Simulation summary

CaSn(OH)2Br2 [P3m1] was studied in r²SCAN with spin–orbit coupling, where its VB spin splitting equals 74 meV, its conduction-band spin splitting equals 5 meV and its spin-splitting strength α in the conduction band equals 0.20 eV Å.
Within SevenNet-l3i5 (machine-learned potential), BaMg2LaCu [P4/mmm] is found to have an elastic constant C44 of 4.35 GPa, a Poisson's ratio (Hill) of 0.346, a longitudinal sound velocity vl (polycrystalline) of 3.058 km/s, a polycrystalline shear wave velocity of 1.486 km/s and a θD^el of 159.7 K.
Within r2SCAN, the gold indium silicide Au4In3Si [Pmm2] is found to have an imaginary part of the interband dielectric function at 3 eV of 8.0 and an imaginary part of the interband dielectric function at 5 eV of 3.9.
Within r2SCAN, InGaP2(110) covered by Pt is found to have a specific interface energy γi of -1.47 J/m2.